Computed values

We ran MACE-MPA-0 (machine-learned potential) on Fe3PdPtNi2 (P-1) and found that its unit-cell volume (14 atoms) is 181.3 Å³.

When CrRu3 (Pm-3m) is calculated with SCAN+rVV10, the unit-cell volume is 51.64 Å³ and the number of atoms in the cell is 4.

When tetragonal Nb5Ge3 is calculated with PET-MAD (a learned potential that was trained on r2SCAN), at its own relaxed structure and not DFT's, the unit-cell volume (Z = 4) is 534.7 Å³ and the volume per atom is 16.71 Å³.

When ordered inverse spinel magnesium orthotitanate is calculated with r2SCANh, the unit-cell volume is 297.6 Å³ and the number of atoms in the cell is 28.

When Ti2NbIr9 (P-3m1) is calculated with GGA-PBEsol, the unit-cell volume is 171.3 Å³ and the number of formula units Z is 1.

When SnGeSi2O8 (C2/m) is calculated with GGA-PBEsol, the unit-cell volume is 222.3 Å³ and the number of formula units Z is 2.

We ran rVV10 on cubic LaRuZn4 (F-43m) and found that its unit-cell volume (24 atoms) is 419.5 Å³.

When tetragonal Ni2CoSb (P4/mmm) is calculated with r²SCAN, the unit-cell volume (Z = 1) is 50.84 Å³ and the volume per atom is 12.71 Å³.

When rhombohedral MoW2B6 (R-3m) is calculated with PET-MAD-S 1.6 (machine-learned potential), the unit-cell volume (hexagonal axes) is 236.0 Å³, the number of atoms in the cell is 27 and the volume per atom is 8.740 Å³.

When Th3In2C (Cmmm) is calculated with r²SCAN, the unit-cell volume is 311.8 Å³ and the number of formula units Z is 2.

When T2-MgAl2C2 (P-3m1) is calculated with GGA-PBEsol, the unit-cell volume (5 atoms) is 56.95 Å³.

When hexagonal YNiPdAl3 (P63/mmc) is calculated with PET-OMat-S (machine-learned potential), the unit-cell volume is 202.5 Å³ and the number of atoms in the cell is 12.

When cubic Mn2RuGe (F-43m) is calculated with r²SCAN, the unit-cell volume (Z = 4) is 216.2 Å³ and the volume per atom is 13.51 Å³.

When C15 YIr2 (Fd-3m) is calculated with optB86b-vdW, the unit-cell volume is 429.1 Å³ and the number of formula units Z is 8.

We ran r²SCAN on beta-NaFeO2-type lithium gallium selenide and found that its unit-cell volume is 375.2 Å³ and its number of atoms in the cell is 16.

We ran r²SCAN on monoclinic Sn3Ta7O20 (Cc) and found that its unit-cell volume (120 atoms) is 1550 Å³.

When tetragonal Ag2Al3 (I4/mmm) is calculated with PET-OMat-S (machine-learned potential), the unit-cell volume (10 atoms) is 168.9 Å³.

We ran SevenNet-l3i5 (machine-learned potential) on tetragonal FeNiCdPb (P4mm) and found that its unit-cell volume (Z = 1) is 69.47 Å³.

We ran LDA on NiAs-type vanadium phosphide and found that its unit-cell volume is 50.66 Å³, its number of atoms in the cell is 4 and its volume per atom is 12.66 Å³.

When trigonal LiCoS2 (P-3m1) is calculated with GGA-PBE, the unit-cell volume (Z = 1) is 57.16 Å³.

When hexagonal Cs2Zn2AsSb (P-6m2) is calculated with GGA-PBEsol, the unit-cell volume (6 atoms) is 197.0 Å³.

We ran r2SCAN+rVV10 on KNaCoO3 (Cc) and found that its unit-cell volume is 377.5 Å³ and its number of formula units Z is 4.

We ran LDA on tetragonal VSi2 (vanadium disilicide) (I4/mmm) and found that its unit-cell volume is 73.96 Å³, its number of atoms in the cell is 6 and its volume per atom is 12.33 Å³.

We ran r²SCAN on CsOs12Si10As2 (P4/mmm) and found that its unit-cell volume (25 atoms) is 378.5 Å³.